Calculated properties

With r²SCAN+rVV10 with HSE06 band edges, we obtain for iodine substituting for tellurium in In2Te3 [I41md] (site 4a at 0 0 0.61, in the growth that favours it most) a formation energy with Fermi level at valence band top (charge +1) of 0.42 eV and a formation energy with Fermi level at valence band top (charge -1) of 2.65 eV.
With GLLB-SC, we obtain for MgHg2Zn3Te6 [P3m1] a hole mass (harmonic mean over directions) of 0.181 m_e.
With HSE06+SOC, we obtain for free holes in ordered BaSe0.25S0.75 [Cmmm] a highest power factor over relaxation time (with a coefficient of at least 100 microvolt per K, 300 K) of 16 ×10¹⁰ W/(m K² s).
With r2SCAN meta-GGA, we obtain for CsYTe2 [P63/mmc] a volume of 39.8 Å³ per atom.
With r²SCAN+rVV10, we obtain for CsTe2F9 [P-1] a nearest neighbours (Te–F) of 1.88 Å and a nearest neighbours (Cs–F) of 2.95 Å.
Calculations on I41/amd TiO2(101) on Pm-3m BaZrO3(110) with r²SCAN+rVV10 with HSE06 band edges yield a valence offset (film less substrate) of -0.00838 eV and a conduction offset (film less substrate) of -1.10 eV.
With DFT (PBEsol), we obtain for the (010) facet of Ag6ZnGa5 [C2/m] (13.1 Å film) a surface energy of 0.85 J/m².
With HSE06+D3, we obtain for AlBrI2 [P-1] (at 2 GPa) a lattice constant a of 6.771 Å, a lattice constant b of 7.135 Å, a lattice constant c of 7.535 Å, a density of 4.354 g/cm³, a mean distance to the nearest neighbour of 2.387 Å and a shortest distance from Br to its first shell of neighbours of 2.247 Å.